First-principles data

* MgV2Ga4 [I4/mmm]: r2SCAN-L DOS near E_F (about ±0.2 eV) 0.473 states/eV per atom
* Ca2PtZn [P4/mmm]: r2SCAN interband contribution to ε_2 at 3 eV 4.8, interband contribution to ε_2 at 5 eV 3.8
* Pb2Pm2O7 [Fd-3m]: r2SCAN ΔH_f -2.3 eV per atom
* Sr2NiRuZn6 [R-3m]: r2SCAN Sr 4d PDOS at E_F (states/eV/Sr atom) 0.63, Ni 3d PDOS at E_F (states/eV/Ni atom) 0.32, Ru 4d PDOS at E_F (states/eV/Ru atom) 0.43, Zn 3d PDOS at E_F (states/eV/Zn atom) 0.010
* Be2Ge2As3P [C2], vacant As site (Va(As)), position 2a, x/a = 0, y/b = 0.77, z/c = 0: r2SCAN with HSE06 band edges ZPL (h⁺ capture at q = -1) 0.81 eV, relaxation energy for hole capture in charge state -1 0.13 eV, average phonon energy for hole capture in charge state -1 32 meV, lower bound on the electron–phonon coupling strength (Huang–Rhys S) for hole capture at defect charge -1 4.2, classical NMP hole-capture barrier (initial charge state -1) 0.86 eV, PL peak position for radiative hole capture by the -1 charge state 0.68 eV
* ThP (thorium monophosphide) [Fm-3m]: r2SCAN electron-phonon coupling strength 0.37, relative contribution of the three lowest phonon branches to λ 73 %, superconducting critical temperature T_c 0.13 K, superconducting critical temperature T_c (anisotropic calculation) 0.18 K, McMillan T_c 0.15 K, critical temperature T_c estimated with the Allen–Dynes equation 0.15 K
* Gd(OH)2Cl [P21/m]: r2SCAN (remark: the magnetic order is undecided) highest magnetic moment on any atom 6.89 μ_B, μ_0M 1.12 T, min(E_non-FM) − E_FM 0.0 meV per magnetic atom
* Fe2CoAl [F-43m]: r2SCAN spectral position of the reflectivity minimum 460 nm, reflectance at the dip 51 %
* Nb2BSe (0001) surface [P63/mmc]: r2SCAN surface formation energy 1.2 J/m^2
* CaAl2O4 (monocalcium aluminate) [P21/m], Zn replacing Ca (Zn(Ca)), 1 in every 4 substituted: HSE06 (remark: doubtful: it includes the strain energy of another functional's geometry) energy of substitution 4.4 eV
* TiSe2 (0001) on a NaCl (100) substrate: r2SCAN+rVV10 with HSE06 band edges (remark: this method failed a lab check: a barrier's change between two metals on one substrate) φ_Bn 4.42 eV, φ_Bp 2.27 eV
* PbMg2O4 [Fd-3m]: HSE06 calculated minimum direct energy gap 2.12 eV